NaS (space group C2/m) by HSE -> cell volume V 169.6 Å³, number of atoms in the cell 8, volume per atom 21.20 Å³
TaPt3 (space group #11) by vdW-DF-cx -> cell volume V 247.2 Å³, number of formula units Z 4, volume per atom 15.45 Å³
AlGa5PAs2Sb3 (space group #6) by GGA-PBE -> cell volume V (12 atoms) 315.0 Å³, volume per atom 26.25 Å³
HgSiN2 (space group #156) by PET-OMat-S (machine-learned potential) -> cell volume V 51.01 Å³, number of formula units Z 1, volume per atom 12.75 Å³
GaB3As3Sb (space group #156) by MS1 -> cell volume V (Z = 1) 136.0 Å³, volume per atom 16.99 Å³
LiB13C2 (space group #74) by rev-vdW-DF2 -> cell volume V 492.2 Å³, number of formula units Z 4, volume per atom 7.690 Å³
Zr2Pd3PtSi4 (space group #21) by r²SCAN -> cell volume V (Z = 2) 317.7 Å³, volume per atom 15.88 Å³
Rb3Mn2SnF9 (space group #164) by r2SCAN+U -> cell volume V 253.1 Å³, number of formula units Z 1
Sr2ScTaO6 (space group #25) by SCAN -> cell volume V 133.3 Å³, number of atoms in the cell 10
K2PbPCl (space group #65) by PBE+D3 (remark: doubtful: the k-mesh, or the interpolation on it, may be too coarse) -> cell volume V (Z = 2) 339.2 Å³
SbBSeS3 (space group #2) by r2SCAN+rVV10 -> cell volume V (24 atoms) 577.0 Å³, volume per atom 24.04 Å³
CaB2C2 (space group #127) by HSE -> cell volume V 107.0 Å³, number of atoms in the cell 10
Rb2AmO4 (space group #139) by r²SCAN -> cell volume V 260.1 Å³, number of formula units Z 2, volume per atom 18.58 Å³
CoPd5Si3 (space group #119) by r²SCAN -> cell volume V (Z = 2) 264.1 Å³
In5GaPAs5 (space group #8) by MACE-MPA-0 (machine-learned potential) -> cell volume V (24 atoms) 676.8 Å³
Ti6Sn2O (space group #225) by GGA-PBEsol -> cell volume V 561.8 Å³, number of atoms in the cell 36